## Al3LaPt (No. 107)
DFT (r2SCAN) results
E_above_hull: 0.0 meV per atom
E_coh per atom: 5.00 eV/atom
electronic DOS g(E_F): 0.48 per eV per atom
band-structure Sommerfeld coefficient γ_band: 5.65 mJ/(mol K²)
ρ: 6.75 g cm⁻³
formation enthalpy with spin-orbit coupling: -0.919 eV/atom